According to PBE+D3, In2GaSb3 (space group Imm2) has a volume of the conventional unit cell of 405.5 Å³ and a number of atoms in the cell of 12.
At the PET-OMAD-S (machine-learned potential) level, TlGaS$_2$ (space group I4/mcm) shows a unit cell volume of 390.7 Å³ and a number of formula units Z of 4.
At the PBEsol level, Ti$_4$Zr$_2$Co$_5$Rh (space group I4/mmm) shows a volume of the conventional unit cell of 332.0 Å³ and a number of atoms in the cell of 24.
According to r2SCAN, ZrTc$_4$Ge$_2$ (space group Cmmm) has a unit cell volume (14 atoms) of 226.1 Å³ and a volume per atom of 16.15 Å³.
At the PBEsol level, Cs$_3$TaSe$_4$ (space group I$\bar{4}$2m) shows a unit cell volume (Z = 2) of 785.5 Å³.
At the PBEsol level, γ-CuTi-type TiAg shows a cell volume of 66.32 Å³, a number of atoms in the cell of 4 and a volume per atom of 16.58 Å³.
According to r2SCAN, Li$_2$MgI$_4$ (space group Imma) has a unit cell volume of 853.1 Å³, a number of atoms in the cell of 28 and a volume per atom of 30.47 Å³.
According to r2SCAN, Sr$_2$Bi$_3$Fe$_3$O$_{12}$ (space group P1) has a unit-cell volume (20 atoms) of 256.2 Å³ and a volume per atom of 12.81 Å³.
At the r2SCAN level, SmPd2Pt3 (space group P6/mmm) shows a cell volume of 108.4 Å³, a number of atoms in the cell of 6 and a volume per atom of 18.07 Å³.
At the r2SCAN level, La2Ir3AuSb4 (space group P-4m2) shows a volume of the conventional unit cell (10 atoms) of 225.5 Å³.
At the r²SCAN+rVV10 level, Au$_4$Bi$_2$S (space group Pm) shows a conventional cell volume of 1586 Å³ and a number of atoms in the cell of 70.
According to TM, Pd$_4$ZnCuAl$_2$ (space group Cmmm) has a cell volume of 218.7 Å³ and a number of formula units Z of 2.
At the HSE06+D3 level, Ge5Se4S (space group Cmcm) shows a cell volume V of 990.8 Å³ and a number of atoms in the cell of 40.
At the PBEsol level, Heusler Cu$_2$CoSn (remark: not the ground state) shows a unit-cell volume of 212.7 Å³, a number of atoms in the cell of 16 and a volume per atom of 13.29 Å³.
According to r2SCAN, Li$_2$AlON (space group P6$_3$mc) has a volume of the conventional unit cell (Z = 2) of 93.80 Å³ and a volume per atom of 9.380 Å³.
According to r2SCAN, Cu$_3$AgNb$_4$O$_{12}$ (space group P1) has a cell volume V of 226.9 Å³ and a number of atoms in the cell of 20.
According to r2SCAN, ScTiAs (space group P4/nmm) has a volume of the conventional unit cell of 107.1 Å³ and a number of atoms in the cell of 6.
According to r2SCAN, Zr$_3$CuN (space group Cmcm) has a unit cell volume (20 atoms) of 331.3 Å³.
At the optB88-vdW level, HfTiN$_2$BrCl (space group Pm) shows a cell volume (12 atoms) of 227.1 Å³ and a volume per atom of 18.93 Å³.
At the HSE06 level, Na$_2$ZnSnSe$_4$ (space group I$\bar{4}$) shows a unit-cell volume (16 atoms) of 461.3 Å³.
At the r²SCAN+rVV10 level, Rb$_3$Mg$_2$PbBi$_3$ (space group Pmmn) shows a unit cell volume of 679.5 Å³, a number of atoms in the cell of 18 and a volume per atom of 37.75 Å³.
At the r²SCANh level, Bi$_4$W$_2$O$_{11}$Te (space group P2/c) shows a conventional cell volume (36 atoms) of 555.5 Å³.
According to r2SCAN, Ru$_2$AsS (space group Pmm2) has a cell volume of 60.95 Å³ and a number of formula units Z of 1.
At the PET-OMAD-S (machine-learned potential) level, Sc$_4$TiVNi$_6$ (space group C2/m) shows a volume of the conventional unit cell of 346.4 Å³ and a number of atoms in the cell of 24.